Simulation summary

| Formula | Symmetry | Method | Density of states at the Fermi energy including spin-orbit interaction [per eV per atom] |
|---|---|---|---|
| bismuth antimonide Bi5Sb3 | Cm | r²SCAN+rVV10 | 0.04 |
| Pd-Au compound Pd3Au13 | Amm2 | r2SCAN | 0.32 |